Simulation summary

We ran DFT-PBE on NaLiV2Cl6 in P312 and found that its E_form is -1.46 eV atom⁻¹. We ran DFT-r2SCAN on barium hydride chloride in P4/nmm, No. 129 and found that its E_form is -1.86 eV atom⁻¹. We ran DFT-PBE on La3ZrSb5 in P63/mcm, No. 193 and found that its E_form is -1.07 eV atom⁻¹. When TlBa4Cu3O8 in I4/mmm, No. 139 is calculated with DFT-r2SCAN, the E_form is -1.80 eV atom⁻¹. When NaSc2I6 in P312 is calculated with r2SCAN+rVV10, the E_form is -1.42 eV atom⁻¹. When Sc2PC2 in I4/mmm, No. 139 is calculated with DFT-PBEsol, the E_form is -0.50 eV atom⁻¹. When TiGeSb in P4/nmm, No. 129 is calculated with DFT-r2SCAN, the E_form is -0.45 eV atom⁻¹. When orthorhombic calcium zirconate is calculated with DFT-PBEsol, the E_form is -3.38 eV atom⁻¹. Experimentally, it has a formation enthalpy of -1766.9 kJ/mol (298 K). When K3Zn2GaSb3 in P31m, No. 157 is calculated with r2SCAN+rVV10, the E_form is -0.41 eV atom⁻¹. We ran DFT-r2SCAN on Fe2NiIrPt in P4mm, No. 99 and found that its E_form is -0.15 eV atom⁻¹. When ScHfIr8 in P4/m is calculated with DFT-r2SCAN, the E_form is -0.49 eV atom⁻¹. We ran DFT-r2SCAN on La2Pd8B in Amm2, No. 38 and found that its E_form is -0.66 eV atom⁻¹.